First-principles data

With r2SCAN, we obtain for La9In3C2 in P-3m1, #164 a shear modulus of 31.2 GPa, an elastic modulus of 75.7 GPa, a Poisson's ratio (μ) of 0.21, a density ρ of 6.38 g cm⁻³, an inverse volume compressibility of 44.3 GPa and a Ranganathan–Ostoja-Starzewski anisotropy index of 0.00.
Calculations on Pb2SeS in R-3m with r²SCAN+rVV10 yield a zz component of the Pb electric-field-gradient tensor in its principal axis system of -0.116 ×10²¹ V/m², a η of the EFG at Pb of 0.00, a zz component of the Se electric-field-gradient tensor in its principal axis system of 1.86 ×10²¹ V/m², a η of the EFG at Se of 0.00, a zz component of the S electric-field-gradient tensor in its principal axis system of -0.81 ×10²¹ V/m² and a η of the EFG at S of 0.00.